DFT results

At the PBEsol+DMFT level, PdO$_2$F$_5$ (No. 1) (under uniaxial strain of +1.2% in the [001] direction) shows an electronic specific-heat coefficient γ of 37.768 mJ/(mol K²). At the PET-OMAD-S (machine-learned potential) level, Ca$_2$PI (No. 166) shows a min. optical phonon freq. at Γ (imag. as negative) of 68.01 cm-1, a mean linear thermal expansivity at 300 K of 23.26 ppm/K, a basal-plane linear expansion coefficient α$_⊥$ at 300 K of 10.19 ppm/K, a CTE ∥ c at 300 K of 49.42 ppm/K, a heat-capacity-weighted average of the mode Grüneisen parameters at 300 K of 1.695 and a molar heat capacity at constant pressure and 300 K of 97.84 J/(mol K).